Calculated properties

Formula & Space group & System & Theory & Remark & Result \\
\hline
Ba1 O12 Ru2 Sr1 Te2 & C2, No. 5 & - & mBEEF & - & largest spin moment on one atom 1.516 μB \\
usovite-type Ba$_{2}$CaCoV$_{2}$F$_{14}$ & - & - & r2SCAN+U & - & field gradient Vzz (Ba) 4.72 ×10²¹ V/m²; field gradient's asymmetry (Ba) 0.61; quadrupole coupling size (Ba) 26.9 MHz; highest NQR line (Ba) 14.3 MHz; field gradient Vzz (Ca) -3.22 ×10²¹ V/m²; field gradient's asymmetry (Ca) 0.84 \\
Mn1 Pd8 Sn2 & Immm, No. 71 & - & r²SCAN & - & net moment 0.0 μB per atom \\
Ag3 Bi4 Zn1 Zr4 & I4mm, No. 107 & - & HSE & - & volume 24 Å³ per atom \\
Al2 Co3 V1 & P4/mmm, No. 123 & - & LDA & - & net moment 0.3 μB per atom \\
Ce2 Rb1 S4 & Pnma, No. 62 & - & r2SCAN+rVV10 & - & magnetisation 0.005 T; spin polarisation at Fermi level 1 % \\
B2 Ba1 O8 Si2 & Pnma, No. 62 & - & r²SCAN & - & electrons per atom (filled shells, Ba 5p) 5.9; band centre from the valence band top (filled shells, Ba 5p) -10.03 eV; electrons per atom (filled shells, Si 3p) 0.9; band centre from the valence band top (filled shells, Si 3p) -4.82 eV; electrons per atom (filled shells, B 2p) 1.1; band centre from the valence band top (filled shells, B 2p) -5.55 eV \\
amorphous Te-Ge-Si (29 at.% Ge and 28 at.% Si, balance Te) & - & - & r2SCAN with HSE06's shift & a learned potential made the glass & refractive index at 1550 nm 3.904 \\
Ni3 S8 V2 & Pbam, No. 55 & - & HSE & - & calculated band gap 0.8 eV \\
Sn2Ta2O7 & Fd-3m & - & r2SCAN+rVV10 & - & energy of formation -2.4 eV per atom \\
Mg4TeSe3 & R3m & holes & HSE06 + spin-orbit coupling & - & Seebeck coefficient at 900 K (doping 1e+18 per cm³) 548 μV/K; Seebeck coefficient at 900 K (doping 1e+19 per cm³) 350 μV/K; Seebeck coefficient at 900 K (doping 1e+20 per cm³) 158 μV/K; Seebeck coefficient at 900 K (doping 1e+21 per cm³) 65 μV/K \\
Mg1 Zn13 & Fm$\bar{3}$c, No. 226 & - & r²SCAN & - & interband ε2 (3 eV) 15; interband ε2 (5 eV) 2.3 \\
Bi1 Ru2 Y5 & I4/mcm, No. 140 & - & r2SCAN, from the optical spectrum & - & plasma energy of the free electrons 2.43 eV \\
Co1 Ga1 La3 S7 (10$\bar{1}$0) surface & P6$_{3}$, No. 173 & terminated by half a layer of Co, with S, S, LaS, LaS, GaS, La, S, S, S, S, La, GaS, LaS, LaS, S, S and 2 Co beneath, from the bulk band edges & HSE & - & surface electron affinity 3.3 eV \\
P2 S6 Sn2 & C2/m, No. 12 & - & r2SCAN+rVV10 & - & hole mass (along b) 0.36 m_e; hole mass (at 5° from a) 0.87 m_e; hole mass (at 5° from the normal to the ab plane) 1.7 m_e \\
amorphous hafnium titanium lanthanum silicon oxide (Hf$_{0.42}$Ti$_{0.35}$La$_{0.18}$Si$_{0.05}$O$_{1.91}$) & - & - & r2SCAN+rVV10 & a learned potential made the glass & electronic dielectric constant 4.50; static dielectric constant 23.1 \\
MnPS3 & R-3 & - & r2SCAN+rVV10 & - & exfoliation energy 16.4 meV/Å²; exfoliation energy 52 meV/atom; layer ionisation energy 6.20 eV; layer electron affinity 4.13 eV; layer thickness between outermost nuclei 3.24 Å \\
Al1 Ru1 Ti1 & Pmmm, No. 47 & m/n superlattice, m = 1, n = 1 & GGA-PBEsol & - & density of states within about 0.4 eV of the Fermi level 0.751 states/eV per atom \\
Cr1 O6 Ta1 Zr1 & P4$_{2}$nm, No. 102 & - & r2SCAN+U & - & log moment slope with log volume 0.22; hydrostatic bulk modulus 222 GPa \\
Ac4BiTe3 & I4/mmm & - & r2SCAN+rVV10 & - & nearest neighbours (Bi–Ac) 3.35 Å; nearest neighbours (Ac–Te) 3.36 Å \\
coesite (SiO$_{2}$) & - & - & r2SCAN (on a learned potential's structures, which DFT didn't relax again where its forces were small, with any size correction from that potential's own relaxations) & - & migration barrier for interstitial Cu along the easiest path 0.286 eV \\
Ag2 Co2 Cu1 (001) surface & C2/m, No. 12 & d$_{slab}$ = 5.5 Å & HSE12s & - & net moment 0.9 μB per atom \\
Ag7 Ca3 Mg2 & R$\bar{3}$m, No. 166 & - & r²SCAN & - & electrons per atom (filled shells, Ag 4d) 9.9; band centre from the Fermi level (filled shells, Ag 4d) -5.03 eV \\
C$_{4}$H$_{4}$BrN$_{2}$NaO$_{3}$ & C2/c, No. 15 & - & r2SCAN+rVV10 & - & energy above hull 88 meV/atom; cohesive energy 4.83 eV/atom; density 2.27 g/cm³ \\
laurionite-type Ba(OH)I (100) surface & - & H-terminated, with Ba beneath, from the bulk band edges & r2SCAN+rVV10 & - & surface ionization energy 5.2 eV \\
Au15 Ca2 In2 & R$\bar{3}$m, No. 166 & - & r²SCAN & - & reflectance (450 nm) 53 %; reflectance (550 nm) 61 %; reflectance (633 nm) 69 %; reflectance (650 nm) 70 % \\
In3UI2Br6 & C2/m & - & r2SCAN+U & - & volume 38 Å³ per atom \\
NaBa2Ni3O6 & Fmmm & neutral Ba vacancy (8-fold site), 24-atom cell, from the pure elements & r²SCAN & doubtful & defect formation energy 7.2 eV \\
Ge4SiS6 & Cc & - & r2SCAN+rVV10 shifted to the HSE06 gap & - & refractive index at 589 nm (at 18° from a) 3.09; refractive index at 589 nm (along b) 3.09; refractive index at 589 nm (at 38° from c) 3.23 \\
Ge1 Na2 O3 & Cmc2$_{1}$, No. 36 & for T = 300 K & r²SCAN & - & lattice thermal conductivity (a) 4.3 W/(m K); lattice thermal conductivity (b) 4.5 W/(m K); lattice thermal conductivity (c) 6.2 W/(m K) \\
Ba2 F2 O1 Se2 V2 & I4/mmm, No. 139 & - & r2SCAN and HSE06 & - & strongest infrared line 428 cm-1; strongest infrared line's intensity 1357 km/mol; total infrared intensity 3143 km/mol; highest polar longitudinal frequency 479 cm-1 \\
Ba1 Cu3 F12 Na4 & Im$\bar{3}$, No. 204 & - & r2SCAN+U & - & energy above hull 31 meV/atom; density 4.17 g/cm³ \\